TiTaAu (P4/nmm) was studied in GGA-PBEsol, where its lowest optical-branch frequency at the BZ center (negative for an imaginary mode) equals 74.79 cm^-1, its phonon-limited basal-plane resistivity at 300 K equals 22.32 micro-ohm cm, its phonon-limited resistivity along the c axis at 300 K equals 42.60 micro-ohm cm, its λ_ep equals 0.517 and its mean free path l_e of conduction electrons at 300 K equals 4.034 nm.